Crystal, Space group, Theory, Remark, B/G ratio, Longitudinal elastic wave velocity (vl) [km/s], Shear sound velocity [km/s], Average acoustic velocity [km/s], θ_Debye [K], κ_min [W/(m K)]
La2CoZnTe, P4/mmm, r²SCAN+rVV10, "metallic, and in good metals electrons carry most of the heat", 1.94, 3.93, 2.17, 2.42, 246, 0.54